r2SCAN gives Sr2YPd4Sn3 [P-4m2] (remark: metallic, and in good metals electrons carry most of the heat) a longitudinal sound speed of 3.75 km/s, a transverse sound speed of 1.61 km/s, a mean sound speed of 1.82 km/s, a Debye temperature of 187 K and a minimum lattice thermal conductivity of 0.47 W/(m K).